Calculated properties

## rhombohedral C4 Nb1 Zr3 (space group R-3m)
r²SCAN results
real permittivity ε′ at 633 nm: 8.5
imaginary part of the dielectric function at 633 nm: 13